Computed values

With r²SCAN, we obtain for ordered Sn0.5Ge0.25Si0.25 [Fmm2] (-1% biaxial strain in the (100) plane) a lattice constant a of 4.271 Å, a lattice constant b of 10.92 Å, a lattice constant c of 9.959 Å, a density of 4.836 g/cm³, a mean distance to the nearest neighbour of 2.539 Å and a shortest distance from Si to its first shell of neighbours of 2.471 Å.
With HSE, we obtain for Pb6S5Se [C2/m] a shortest distance from Se to its first shell of neighbours of 3.046 Å and a longest distance from Se to its first shell of neighbours of 3.057 Å.
With r²SCAN, we obtain for Sc2PdPtGa4 [Amm2] a shear modulus of 57.1 GPa, a Young's modulus of 149 GPa, a Poisson ratio of 0.30, a density of 8.28 g/cm³, a hydrostatic bulk modulus of 123 GPa and a universal anisotropy index of 0.71.
Calculations on ZrCrB4 [Pbam] with r²SCAN yield a shear modulus of 221 GPa, a Young's modulus of 511 GPa, a Poisson ratio of 0.16, a density of 5.70 g/cm³, a hydrostatic bulk modulus of 246 GPa and a universal anisotropy index of 0.07.